1. ZrS3 on WS2: r2SCAN+rVV10 with HSE06 band edges (remark: this method failed a lab check: barrier for holes) band offset VBM(bottom layer) − VBM(top layer) 0.734 eV
2. 2D heterostructure SiH/BiOI: r2SCAN+rVV10 with HSE06 band edges (remark: this method failed a lab check: barrier for holes) band offset VBM(bottom layer) − VBM(top layer) -1.24 eV
3. 2D heterostructure PtSe2/Mo0.75W0.25Se2: r2SCAN+rVV10 with HSE06 band edges (remark: this method failed a lab check: barrier for holes) band offset VBM(bottom layer) − VBM(top layer) 0.290 eV
4. 2D heterostructure ZrS2/MoSeS: r2SCAN+rVV10 with HSE06 band edges (remark: this method failed a lab check: barrier for holes) band offset VBM(bottom layer) − VBM(top layer) 0.676 eV